Cs1 S2 Sc1 in #194 by vdW-DF3-opt2 => lowest optical-branch frequency at the BZ center (negative for an imaginary mode) 50.74 cm⁻¹
Bi1 Na1 O6 Zr2 in #12 by MACE-MPA-0 (machine-learned potential) => lowest optical-branch frequency at the BZ center (negative for an imaginary mode) -36.35 cm⁻¹
As1 In1 S3 in #12 by r²SCAN+D3(BJ) => lowest optical-branch frequency at the BZ center (negative for an imaginary mode) -128.0 cm⁻¹
L10 VIr, +1% biaxial strain parallel to (100), zero out-of-plane strain by PBEsol => lowest optical-branch frequency at the BZ center (negative for an imaginary mode) 169.9 cm⁻¹
rhombohedral MoS2, uniaxial [11-20] strain of +3%, laterally clamped by r²SCAN+D3(BJ) => lowest optical-branch frequency at the BZ center (negative for an imaginary mode) 281.6 cm⁻¹
Co2 Cu1 Mg3 in #65 by r2SCAN => lowest optical-branch frequency at the BZ center (negative for an imaginary mode) 82.41 cm⁻¹
La3ZnN in P4/mmm by PET-OMat-S (machine-learned potential) => lowest optical-branch frequency at the BZ center (negative for an imaginary mode) 71.42 cm⁻¹
Pt1 Se1 Te1 in #164, under uniaxial strain of -0.75% in the [1-100] direction by HSE06+D3(BJ) => lowest optical-branch frequency at the BZ center (negative for an imaginary mode) 51.29 cm⁻¹
Br6 Na2 Sn1 Sr1 in #146, lattice fixed to that of Na2CaSnBr6 by PBEsol => lowest optical-branch frequency at the BZ center (negative for an imaginary mode) 39.10 cm⁻¹, direction-averaged optical dielectric constant 3.732, polarization-averaged long-wavelength refractive index 1.932, double refraction (n_e − n_o) -0.007
Al1 In1 S6 Zn3 in #160 by PET-OMat-S+D3(BJ) (machine-learned potential) => lowest optical-branch frequency at the BZ center (negative for an imaginary mode) 20.94 cm⁻¹
ordered In0.2Al0.8P0.8As0.2 in #160, under uniaxial strain of -1% in the [1-100] direction by r2SCAN => lowest optical-branch frequency at the BZ center (negative for an imaginary mode) 51.24 cm⁻¹, direction-averaged optical dielectric constant 7.861, polarization-averaged long-wavelength refractive index 2.804
In3Ga2P3As2 in Imm2, +1% biaxial strain in the (001) plane by r2SCAN => lowest optical-branch frequency at the BZ center (negative for an imaginary mode) 52.30 cm⁻¹
Al1 Pt1 Sr2 in #160, under uniaxial strain of +2% in the [11-20] direction by MACE-MPA-0 (machine-learned potential) => lowest optical-branch frequency at the BZ center (negative for an imaginary mode) 73.10 cm⁻¹
W2S3Te in P3m1, -2% uniaxial strain along [11-20] by rVV10 => lowest optical-branch frequency at the BZ center (negative for an imaginary mode) 23.00 cm⁻¹
Nb2 Ti1 in #65 by r2SCAN => lowest optical-branch frequency at the BZ center (negative for an imaginary mode) 93.55 cm⁻¹
C2 W1 in #166 by PBEsol => lowest optical-branch frequency at the BZ center (negative for an imaginary mode) -214.9 cm⁻¹